When Sr2SnS3F2 in Pnma is calculated with vdW-DF2, the computed band gap is 1.65 eV. As measured, Sr2SnS3F2 (orthorhombic) has a band gap of 3.06 eV.